Formula	Space group	Theory	Remark	ΔH_mix relative to Ta₂NbPC₂ (Pm) and Ta₂NbAsC₂ (Pm) [meV atom⁻¹]
Ta4Nb2AsPC4	Cm	LDA	doubtful: it includes the strain energy of another functional's geometry	-1.134